Computed values

Calculations on WCs2Br6 in I4/mmm, no. 139 with r2SCAN+rVV10 yield a largest atomic moment of 1.29 μB, a magnetisation of 0.00 T and a lead of parallel spins over the best other order of -10 meV per magnetic atom.